Calculated properties

crystal  space group  case  theory  result
monoclinic silver dimolybdate  P2₁/c, No. 14  -  DFT (r2SCAN)  electron band mass 6.90 m₀
LaCoRuGe₂  I4̄m2, No. 119  -  DFT (r2SCAN)  occupation n_5d per La atom 2.1; E_F-referenced center of mass of the occupied La 5d partial DOS -2.80 eV; occupation n_4f per La atom 0.2; E_F-referenced center of mass of the occupied La 4f partial DOS -1.92 eV; occupation n_3d per Co atom 8.0; E_F-referenced center of mass of the occupied Co 3d partial DOS -1.59 eV
K₄LaTb₃Se₈  R3̄m, No. 166  -  r²SCAN+rVV10  energy above the hull (EAH) 7 meV atom⁻¹; D_calc 4.95 g/cm3
Mg₂InTaO₆  R3, No. 146  temp. 300 K  DFT (r2SCAN)  median mean free path Λ of thermal energy carriers 65 nm; median heat-carrier speed 3.4 km s⁻¹; median relaxation time τ of the heat carriers 17 ps
orthorhombic zinc tantalate  -  electron carriers  r²SCAN + SOC  thermopower S with 1e+18 carriers/cm³ at 600 K -696 uV/K; thermopower S with 1e+19 carriers/cm³ at 600 K -498 uV/K; thermopower S with 1e+20 carriers/cm³ at 600 K -301 uV/K; thermopower S with 1e+21 carriers/cm³ at 600 K -123 uV/K
Sr₂P₃  Pnna, No. 52  -  DFT (r2SCAN)  occupation n_3p per P atom 4.0; E_F-referenced center of mass of the occupied P 3p partial DOS -3.43 eV
Sr₂CaPbTe₄  P2/m, No. 10  -  HLE16  mean high-frequency relative permittivity 6.269; polarization-averaged long-wavelength refractive index 2.504
V3MoRu2  Cmmm  -  DFT (r2SCAN)  interband imaginary permittivity ε″ at 3 eV 32; interband imaginary permittivity ε″ at 5 eV 13